First-principles data

Formula & Space group & experimental value & Functional & Remark & Result \\
\hline
F7 Pd1 Sc1 Zn1 & P-1 & - & DFT (r2SCAN) & - & calculated density 4.50 g/cm3; ΔE vs. competing phases 32 meV per atom; atomization energy per atom 4.45 eV per atom \\
ordered Mg0.75Cd0.25Se0.125S0.875 & I4/mmm & - & DFT (r2SCAN) & - & calculated density 3.72 g/cm3; ΔE vs. competing phases 67 meV per atom; atomization energy per atom 3.61 eV per atom \\
amorphous tantalum bismuth germanium oxide (Bi/(Ta+Bi+Ge) = 0.45, Ge/(Ta+Bi+Ge) = 0.05) & - & - & r2SCAN+rVV10 & a learned potential made the glass & mass density (ρ) 7.970 g/cm3; modulus of elasticity 62.8 GPa; average number of nearest neighbors per cation 5.58; mean nearest-neighbour bond distance 2.125 Å; formation energy per atom (E_form) -2.35 eV per atom \\
HfSn2S4 & Pbam & - & r2SCAN+rVV10 & - & calculated density 4.93 g/cm3; ΔE vs. competing phases 31 meV per atom; atomization energy per atom 4.75 eV per atom \\
Co2(SO4)3 (cobaltic sulfate) & R-3c & - & r2SCAN+U & - & calculated density 3.09 g/cm3 \\
C2 Ge1 Hf1 Ta2 & P63/mmc & - & DFT (r2SCAN) & - & calculated density 13.02 g/cm3; atomization energy per atom 7.62 eV per atom; density of states at the Fermi energy 0.358 per eV per atom \\
Ag1 F6 Ru1 Zn1 & P-31c & - & DFT (r2SCAN) & - & calculated density 5.04 g/cm3 \\
ordered Mg0.25Cd0.25Zn0.5Se & I-42m & - & DFT (r2SCAN) & - & calculated density 4.83 g/cm3; ΔE vs. competing phases 17 meV per atom \\
amorphous silicon strontium sodium oxide (Sr/(Si+Sr+Na) = 0.24, Na/(Si+Sr+Na) = 0.21) & - & - & r2SCAN+rVV10 & a learned potential made the glass & mass density (ρ) 3.02 g/cm3 \\
Cs4SiTe4 & P-43m & - & r2SCAN+rVV10 & - & calculated density 4.29 g/cm3; ΔE vs. competing phases 65 meV per atom; atomization energy per atom 2.98 eV per atom \\
Cu3 O5 Sr2 & Immm & - & DFT (r2SCAN) & - & calculated density 5.99 g/cm3 \\
chalcopyrite CdSnP2 & I-42d & density = 4.85 g/cm³ (chalcopyrite, 298 K, X-ray) & r2SCAN+rVV10 & - & calculated density 4.83 g/cm3; ΔE vs. competing phases -31 meV per atom; atomization energy per atom 3.13 eV per atom \\